Compound, Space group, Method, Result
ordered ZnPbS0.5Se1.5, P3m1, r2SCAN, volume of the unit cell (8 atoms) 230.1 Å³
Ca2PtSi3, P6/mmm, r2SCAN, unit cell volume (Z = 2) 247.0 Å³